## cubic Pd3Sb2S2 (No. 199), 121Sb Mössbauer resonance
DFT-r2SCAN results
Sb Mössbauer isomer shift with respect to InSb: -3.45 mm/s
eQV_zz(Sb): -6.12 mm/s
principal component of the electric field gradient at the antimony site: 14.0 ×10²¹ V/m²
ηQ(Sb): 0.00

## orthorhombic lanthanum hafnium nitride La3HfN4 (No. 31)
DFT-r2SCAN results
La 5d partial density of states at the Fermi level per eV per La atom: 0.31
La 4f partial density of states at the Fermi level per eV per La atom: 0.063
Hf 5d partial density of states at the Fermi level per eV per Hf atom: 0.11
N 2p partial density of states at the Fermi level per eV per N atom: 0.037

## α-silicon nitride, substitutional Re on the Si site (ReSi) (site 1 of 2), sublattice concentration 1/12
PET-OMat-S (machine-learned potential) results
energy of substitution: 5.80 eV

## Pt4Sn3GeSe4 (P1)
DFT-HSE06 results
volume per atom: 20.1 Å^3/atom